## Bi2TeO6 [#14]
r2SCAN results
electronic contribution to the dielectric constant from r2SCAN: 5.45

## γ0-lithium magnesium orthosilicate
r2SCAN results
electronic contribution to the dielectric constant from r2SCAN: 2.55

## Lu4W3Mo3O24 [C2]
r2SCAN results
electronic contribution to the dielectric constant from r2SCAN: 4.15

## BaCu2S2 [Pnma]
r2SCAN results
electronic contribution to the dielectric constant from r2SCAN: 7.96